{"formula": "hexagonal CdS(10-10) on a Lu2SiO5(10-1) substrate", "xc": "r2SCAN+rVV10 with HSE06 band edges", "ΔEv (CdS relative to Lu2SiO5) [eV]": 1.90, "ΔEc (CdS relative to Lu2SiO5) [eV]": -2.43}
{"formula": "SiAs2", "sg": "C2/m", "xc": "r2SCAN+rVV10", "in-plane electron effective mass [m0]": 0.26, "n-type DOS effective mass [m0]": 0.67, "conduction band effective density of states Nc at 300 K [cm⁻³]": 1.4e+19, "energy distance from the lowest conduction band to the next [eV]": 0.78, "mh [m0]": 0.45, "hole effective mass parallel to the layers [m0]": 1.0}